First-principles data

## CoCu (space group P6̄m2)
DFT (PBE) results
net magnetisation per formula unit: 1.60 μB

## HfMnAu₄ (space group P4/mmm)
r2SCAN meta-GGA results
magnetic moment: 4.18 μB/formula unit

## Mn3FeC3 (space group Cmcm)
DFT (PBE) results
remark: another spin order may be lower
total spin moment per formula unit: 7.32 μB

## MgBe₃S₄ (space group I4̄2m)
r2SCAN meta-GGA results
total magnetization: 0.00 μB per formula unit

## MgCd₂Co₃O₆ (space group Cm)
DFT (PBEsol) results
remark: another spin order may be lower
magnetic moment: 9.09 μB per formula unit

## Cu₁₂Sb₄S₁₃ tetrahedrite
rev-vdW-DF2 results
total magnetic moment per formula unit: 0.00 μB

## Mg₂Nb₂O₇ (space group C2/c)
HSE06 hybrid DFT results
total magnetic moment: 0.00 μB per formula unit

## SmNiFeSn2 (space group I-4m2)
DFT (PBEsol) results
remark: another spin order may be lower
total magnetic moment: 7.98 μB/formula unit

## Ca₁₃Rh₂ (space group P1̄)
r²SCAN+rVV10 results
total spin moment: 0.00 μB per formula unit

## GdNbO4 (space group C2/c)
r2SCAN meta-GGA results
remark: other calculations of this phase find no net moment
total magnetization: 7.00 μB per formula unit

## Ca3NF3 (space group Pm-3m)
r2SCAN meta-GGA results
total magnetic moment: 0.00 μB/formula unit

## TlMnBr₃ (space group Pm3̄m)
SCAN results
net moment: 0.00 μB/formula unit

## Sr2AuSb (space group Fm-3m)
r²SCAN+rVV10 results
magnetic moment: 0.00 μB per formula unit

## NdBi₂O₄Br (space group P4/mmm)
DFT (PBE) results
remark: other calculations of this phase find no net moment
net moment per formula unit: 2.98 μB

## BiCrPoO₆ (space group P3̄1c)
r2SCAN meta-GGA results
magnetic moment: 0.00 μB per formula unit

## BaAg₂VS₄ (space group I222)
LDA+SOC results
net magnetic moment: 1.00 μB per formula unit